Calculated properties

* Mg₂Y₃N₄Cl in R3̄m, #166: r²SCAN cell volume V (hexagonal axes, 30 atoms) 462.3 Å³
* CdMg₃O₄ in Pm3̄m, #221: r²SCAN cell volume V 84.68 Å³, number of atoms in the cell 8, volume per atom 10.59 Å³
* SnSiGe₂ in Cm, #8: MACE-MPA-0 (machine-learned potential) cell volume V 202.1 Å³, number of formula units Z 2
* antiperovskite SnSr₃O in Pm3̄m, #221: MACE-MPA-0 (machine-learned potential) cell volume V 137.4 Å³, number of atoms in the cell 5
* SrZn3Ga in I4mm: r²SCAN cell volume V (10 atoms) 200.7 Å³, volume per atom 20.07 Å³
* Ti3Hf3C4 in P3m1: PBEsol cell volume V 135.8 Å³, number of formula units Z 1, volume per atom 13.58 Å³
* AlBNP in P6̄m2, #187: PBE+D3 cell volume V (Z = 1) 59.27 Å³, volume per atom 14.82 Å³
* InScGeS in P3m1, #156: PBE+D3(BJ) cell volume V (Z = 1) 97.75 Å³, volume per atom 24.44 Å³
* NbCo₂Bi₃O₉ in P2₁/c, #14: r2SCAN+U cell volume V 765.0 Å³, number of formula units Z 4
* Zn₂Cd₂TeSe₃ in Fmm2, #42: PBE cell volume V (32 atoms) 896.9 Å³
* Sc₃₅BaAs₂₅S₁₀ in Pmm2, #25: r²SCAN cell volume V (Z = 1) 1438 Å³
* LiSbSe₂ in Pmmn, #59: r²SCAN cell volume V (Z = 2) 186.9 Å³